DFT results

- FeIr$_{4}$Ga$_{3}$ [P4/mmm]: r2SCAN bare conduction-electron plasma energy E$_{p}$ 3.84 eV, minimum Drude plasma frequency over polarization directions 3.56 eV, first (lowest) plasmon energy 20.11 eV, α$_{s}$ (opaque sample) 49 %, fraction of daylight transmitted by a 10-nm-thick film 23 %, width of the energy range where the principal components of Re ε differ in sign 0.00 eV